Simulation summary

ZrWO4 (Cmmm) was studied in WC (remark: doubtful: it includes the strain energy of another functional's geometry), where its E_form equals -2.5 eV atom⁻¹.
Within r2SCAN, Mn2Co12P7 (P-6) is found to have an E_form of -0.5 eV atom⁻¹.
BaScCuTe₂Se (Cmc2₁) was studied in r2SCAN, where its E_form equals -1.5 eV atom⁻¹.
Within r2SCAN, CoPt₅ (Cmmm) is found to have an E_form of -0.1 eV atom⁻¹.
ilmenite-type manganese titanate was studied in vdW-DF-cx, where its E_form equals -2.5 eV atom⁻¹. Measurements on it find a formation enthalpy of -1355.6 kJ/mol (298 K).
AsSeBr (P3m1) was studied in r2SCAN+D3(BJ), where its E_form equals -0.4 eV atom⁻¹.
Ba3VO6 (Cmc21) was studied in r2SCAN+U, where its E_form equals -2.8 eV atom⁻¹.
Within MACE-MPA-0 (machine-learned potential), Ta₂WAl₉ (Fmmm) is found to have an E_form of -0.3 eV atom⁻¹.
Within r2SCAN, CsCuO2 (Cmcm) is found to have an E_form of -1.1 eV atom⁻¹.
Within r2SCAN, SrPt₅Ge₃ (Cmcm) is found to have an E_form of -0.7 eV atom⁻¹.
CuIn2SeS3 (P1) was studied in r2SCAN, where its E_form equals -0.5 eV atom⁻¹.
W2NiIr9 (P4/mmm) was studied in r2SCAN, where its E_form equals -0.2 eV atom⁻¹.
Within PBEsol, Cs₂BaCd₂Se₄ (C2/m) is found to have an E_form of -1.2 eV atom⁻¹.
CaMg₂MoO₆ (R3) was studied in r2SCAN, where its E_form equals -2.7 eV atom⁻¹.
Within r2SCAN, CuHPO₃·2H₂O (P2₁2₁2₁) is found to have an E_form of -1.2 eV atom⁻¹.
Cs₂Pb₂AsP (R3m) (superlattice period 1 + 1) was studied in HSE06, where its E_form equals -0.3 eV atom⁻¹.
CaZnSi (Imma) was studied in r2SCAN, where its E_form equals -0.3 eV atom⁻¹.
Within BEEF-vdW, Sc₃Ag₂Hg (P4/mmm) is found to have an E_form of -0.2 eV atom⁻¹.
Within r2SCAN+rVV10, C16H4F8S4 (P21/c) is found to have an E_form of -0.4 eV atom⁻¹.
Within r2SCAN+rVV10, Ni₂InSb₃ (P2) is found to have an E_form of -0.2 eV atom⁻¹.
Within r2SCAN, Na3C2As (P3m1) is found to have an E_form of -0.3 eV atom⁻¹.
DyIr₆B₄ (P6/mmm) was studied in r2SCAN, where its E_form equals -0.5 eV atom⁻¹.
Within r2SCAN, Ca₃Au₃Sn₂ (Cmcm) is found to have an E_form of -0.7 eV atom⁻¹.
ZnCo(PO4)(OH) (P-1) was studied in r2SCAN+U, where its E_form equals -1.9 eV atom⁻¹.
antimony(V) oxide (C2/c) was studied in PBE+D3, where its E_form equals -1.3 eV atom⁻¹. As measured, it has a formation enthalpy of -1.45 eV/atom (298 K).
Co₅Ni₄Ir (P1) was studied in r2SCAN, where its E_form equals 0.0 eV atom⁻¹.
Within r2SCAN, RuNb₁₅N₂₀ (Cm) is found to have an E_form of -1.1 eV atom⁻¹.
tin selenohypodiphosphate (P2₁/c) was studied in r2SCAN0, where its E_form equals -0.3 eV atom⁻¹.
Within r2SCAN, Fe4Co8Al3Si (R-3m) is found to have an E_form of -0.4 eV atom⁻¹.
Within r2SCAN, ordered Ta₂Ga₀.₅Al₀.₅ (P4/mcc) is found to have an E_form of -0.3 eV atom⁻¹.
Within r2SCAN, Cu₂Mn₃TiS₈ (R3̄m) is found to have an E_form of -0.9 eV atom⁻¹.
FeCo₄Zn (C2/m) was studied in MACE-MPA-0 (machine-learned potential), where its E_form equals 0.0 eV atom⁻¹.